Q: What does r2SCAN give for tetragonal In2Pt8As (No. 123) (remark: metallic, and in good metals electrons carry most of the heat)?
A: The bulk-to-shear modulus ratio is 3.17, the v_l is 4.19 km s⁻¹, the shear wave velocity is 1.98 km s⁻¹, the Debye velocity is 2.22 km s⁻¹, the T_Debye is 261 K and the amorphous limit of the lattice thermal conductivity is 0.70 W/m·K.

Q: What does r2SCAN give for Sm3Si6N11 (P4bm) (remark: signs depend on the cell's orientation)?
A: The ionic part of the EO coefficient r13 is -1.32 pm/V, the ionic part of the EO coefficient r33 is -1.62 pm/V and the ionic part of the EO coefficient r51 is -0.01 pm/V.

Q: What does r2SCAN give for monoclinic In2Li2SiS6 (No. 9) (remark: signs depend on the cell's orientation)?
A: The r11 (electronic contribution) is -1.08 pm/V, the r53 (electronic contribution) is 0.77 pm/V, the r31 (electronic contribution) is 0.71 pm/V, the r33 (electronic contribution) is 1.20 pm/V, the r51 (electronic contribution) is -0.42 pm/V and the r42 (electronic contribution) is -0.40 pm/V.

Q: What does r2SCAN+rVV10 give for a (0001)-oriented hexagonal Bi2AlRh3 surface (No. 189)?
A: The surface energy σ is 0.93 J/m2.

Task: estimate the r2SCAN result for EuB4O7 (Pmn21) (at 600 K).
Answer: 50% thermal conductivity accumulation frequency at 100 nm grain size 225 cm⁻¹ and 90% thermal conductivity accumulation frequency at 100 nm grain size 657 cm⁻¹

Task: estimate the EAM (force field) result for orthorhombic PtPdW (No. 63).
Answer: lowest zone-centre optic mode frequency (negative when imaginary) 39.38 cm⁻¹

Q: What does r2SCAN give for orthorhombic Zn5PtPd6 (No. 71)?
A: The number of 4d electrons per palladium atom in filled states is 9.5, the Pd 4d-band center vs. E_F (occupied states) is -3.00 eV, the number of 5d electrons per platinum atom in filled states is 9.3, the Pt 5d-band center vs. E_F (occupied states) is -2.70 eV, the number of 3d electrons per zinc atom in filled states is 10 and the Zn 3d-band center vs. E_F (occupied states) is -7.26 eV.

Task: estimate the r2SCAN shifted to the HSE06 gap result for CsK3Zn2Sn2 (Pm).
Answer: calculated E_onset − E_g 0.22 eV, absorption threshold for vertical transitions at α = 10 μm⁻¹ 1.74 eV, absorption coefficient at 589 nm from direct transitions 38 per μm and ideal solar cell efficiency for a 0.5 μm thick absorber with direct absorption only 18.1 %

Q: What does HSE06 give for ScRhIr6 (Fm-3m)?
A: The calculated E_g is 0.00 eV.

Task: estimate the rVV10 result for Ta4Te5Se3 (Cm).
Answer: volume 26.3 A^3/atom

Task: estimate the HSE06 result for ZnMnGa4S8 (P-4).
Answer: calculated E_g 3.48 eV

Task: estimate the r2SCAN result for hexagonal Zn2Sr2Sb2O (No. 194).
Answer: E above hull 0.0 meV/atom, E_coh per atom 3.38 eV atom⁻¹, ρ 5.55 g/cm³ and ΔE_f with SOC -1.311 eV atom⁻¹

Q: What does r2SCAN give for YPd4 (Imma)?
A: The electric field gradient V_zz at Y is 0.80 ×10²¹ V/m² and the (V_xx − V_yy)/V_zz at the Y site is 0.44.

Task: estimate the r2SCAN result for a (001)-oriented tetragonal ordered In1.5Ga0.5S3 surface (No. 141).
Answer: VBM depth below vacuum 6.08 eV

Task: estimate the r2SCAN result for rhombohedral Zr4C2Te (No. 166).
Answer: total spin magnetic moment with spin-orbit coupling 0.39 μB per formula unit

Q: What does MN15-L give for tetragonal ordered NbNiSi0.25Ge0.75 (No. 107) (+1.5% [110] uniaxial strain)?
A: The electronic DOS in a window of about ±0.4 eV centered on the Fermi energy is 0.705 states/eV per atom.

Task: estimate the r2SCAN result for cubic ZnNaCs2F6 (No. 225) ((111) in-plane biaxial strain of +1%).
Answer: strain energy per atom 0.822 meV/atom and average in-plane stress (σ_xx + σ_yy)/2 (tensile > 0) 0.785 GPa

Q: What does r2SCAN give for tetragonal lanthanum vanadate (No. 88) (P = 1.5 GPa)?
A: The lowest zone-centre optic mode frequency (negative when imaginary) is 106.1 cm⁻¹, the direction-averaged optical dielectric constant is 4.515, the zero-frequency electronic refractive index (directional average) is 2.125 and the extraordinary minus ordinary refractive index is -0.062.

Q: What does r2SCAN give for trigonal Ga2Ti7 (No. 164)?
A: The bulk modulus B is 109 GPa.

Task: estimate the r2SCAN+rVV10 and HSE06 result for orthorhombic Fe4Ba5S11 (No. 31).
Answer: elastic constant C11 68.2 GPa, elastic constant C12 36.9 GPa, elastic constant C13 26.7 GPa, elastic constant C22 46.3 GPa, elastic constant C23 28.2 GPa and elastic constant C33 87.2 GPa

Q: What does r2SCAN+rVV10 give for Ti2TeS3 (Pm)?
A: The elastic constant C11 is 117 GPa, the elastic constant C12 is 31.0 GPa, the elastic constant C13 is 8.8 GPa, the elastic constant C22 is 101 GPa, the elastic constant C23 is 11.4 GPa and the elastic constant C33 is 32.9 GPa.

Q: What does r2SCAN give for orthorhombic AlMg14Ca (No. 38)?
A: The perceptual lightness L* is 95, the colour parameter a* is 0.00, the color parameter b* is 1 and the chroma in the CIE L*a*b* colour space is 1.

Q: What does r2SCAN+rVV10 give for amorphous 47.2SnO2·19.3Ga2O3·28.6ZnO·5In2O3 (remark: a learned potential made the glass)?
A: The mass density is 6.043 g/cm³, the Young's modulus of elasticity is 118.220 GPa, the mean coordination of the cations is 5.148, the bond length (mean) is 2.017 Å and the energy of formation ΔE_f is -1.798 eV atom⁻¹.

Q: What does HSE06 give for a (110)-oriented monoclinic fergusonite lutetium niobate surface (LuO-terminated, with O beneath, from the bulk band edges)?
A: The conduction band minimum below the vacuum level is 1.37 eV.

Task: estimate the LDA result for In substituting for Pb (site 3 of 3) in Pb3SSeTe (Imm2) (16.7% In).
Answer: calculated energy gap between occupied and unoccupied states 0.000 eV

Q: What does r2SCAN give for monoclinic Sn3Zr2Sc4C3 (No. 15)?
A: The calculated E_g (with SOC) is 0.00 eV.

Task: estimate the r2SCAN+U+rVV10 result for a (011)-oriented triclinic VTa2F12 surface (No. 2) (F-terminated, with F and F beneath, from the bulk band edges).
Answer: VBM depth below vacuum 6.22 eV

Q: What does r2SCAN give for a (310)-oriented tetragonal calcium acetylide surface (No. 139) (terminated by a half layer of CaC2, with CaC2 beneath)?
A: The outward shift δz of outer C atoms with respect to mid-slab is 0.08 Å and the outward shift δz of outer Ca atoms with respect to mid-slab is -0.15 Å.

Q: What does r2SCAN give for double perovskite WMgLaNaO6 (No. 12)?
A: The mean atoms-in-molecules (AIM) charge on Na is 0.90 e, the mean atoms-in-molecules (AIM) charge on La is 2.17 e, the mean atoms-in-molecules (AIM) charge on Mg is 1.77 e, the mean atoms-in-molecules (AIM) charge on W is 3.12 e and the mean atoms-in-molecules (AIM) charge on O is -1.33 e.

Q: What does r2SCAN with spin–orbit coupling give for electrons as charge carriers in monoclinic BiSb7Te12 (No. 12) (remark: The undoped crystal's own electrons and holes change the coefficient by 10 μV/K or more up to 10¹⁸ per cm³ at 300 K, up to 10¹⁹ at 600 K and up to 10²⁰ at 900 K, and the second set's often at heavier doping and lower temperature too. Those values, of which some even have their sign reversed, hang on the gap, and on giving electrons and holes the same relaxation time. r2SCAN usually makes a gap too narrow. In the DFT code and without spin-orbit coupling, HSE06 gives these bands a gap of 0.48 eV)?
A: The (PF/τ)_max (300 K) is 6.1 ×10¹⁰ W/(m K² s), the (PF/τ)_max (600 K) is 12 ×10¹⁰ W/(m K² s) and the (PF/τ)_max (900 K) is 15 ×10¹⁰ W/(m K² s).

Task: estimate the PBEsol result for CaMgPd6 (P4/mmm).
Answer: lowest zone-centre optic mode frequency (negative when imaginary) 92.09 cm⁻¹, phonon-limited basal-plane resistivity at 300 K 15.00 μΩ cm, c-axis electron-phonon resistivity at 300 K 13.80 μΩ cm, electron-phonon interaction constant lambda 0.254 and electron mean free path at 300 K 10.71 nm

Q: What does PBEsol give for V2MnPd8 (C2/m) (remark: doubtful)?
A: The volume is 14.2 A^3/atom.